Within derived from VASP (r2SCAN) and from the RPA on formation and cohesion (on r2SCAN's orbitals), the tantalum iridium silicide TaIrSi [No. 62] is found to have an absolute difference between the RPA and DFT formation energies of 0.06 eV atom⁻¹.